Computed values

DFT (PBEsol) gives trigonal ZnHgTe2 (P3m1, no. 156) an elastic constant C44 of 14.79 GPa, a Poisson's ratio (Hill average) of 0.329, a longitudinal speed of sound in a polycrystal of 3.119 km/s, a transverse speed of sound in a polycrystal of 1.575 km/s and an elastic Debye temperature of 167.0 K. Measurements on AlAs (F-43m) find a C44 of 59.4 GPa (cubic, 298 K), a Poisson's ratio of 0.27, a microindentation hardness of 500 kgf/mm², or 4.9 GPa (sphalerite), a longitudinal speed of sound of 5.7 km/s (approximate, derived from GaAs/AlAs superlattice line frequencies with elastic model, along growth axis, Raman folded acoustic phonons) and a Debye temperature of 417 K (cubic, 300 K). DFT (PBEsol) gives zinc-blende AlAs (F-43m) an elastic constant C44 of 51.33 GPa, a Poisson's ratio (Hill average) of 0.269, a Vickers hardness (empirical estimate) of 5.977 GPa, a longitudinal speed of sound in a polycrystal of 5.819 km/s, a transverse speed of sound in a polycrystal of 3.273 km/s and an elastic Debye temperature of 381.8 K.